Computed values

crystal & space group & method & result \\
\hline
SrGdBi & P4/nmm, tetragonal & r2SCAN+rVV10 & volume of the conventional unit cell 206.4 Å³; number of formula units Z 2 \\
NpAu$_{2}$Ge$_{2}$ & C2/m, monoclinic & r2SCAN & volume of the conventional unit cell (Z = 2) 205.0 Å³; volume per atom 20.50 Å³ \\
Mg$_{2}$SSe & Pmmn, orthorhombic & r2SCAN & volume of the conventional unit cell 151.5 Å³; number of formula units Z 2 \\
RbAg2NbCl8 & P-1 & r2SCAN+rVV10 & volume of the conventional unit cell 327.6 Å³; number of atoms in the cell 12 \\
Pd$_{4}$Cu$_{5}$ & Immm, orthorhombic & r2SCAN & volume of the conventional unit cell (18 atoms) 235.8 Å³; volume per atom 13.10 Å³ \\
Mg$_{2}$Cd$_{4}$BeSe$_{7}$ & R3m, rhombohedral & PBEsol & volume of the conventional unit cell (hexagonal axes, Z = 3) 1091 Å³ \\
InGa$_{5}$P$_{2}$Bi$_{4}$ & P3m1, trigonal & r2SCAN & volume of the conventional unit cell 345.4 Å³; number of formula units Z 1 \\
CoTeI & Pmmn, orthorhombic & vdW-DF2 & volume of the conventional unit cell (6 atoms) 181.8 Å³ \\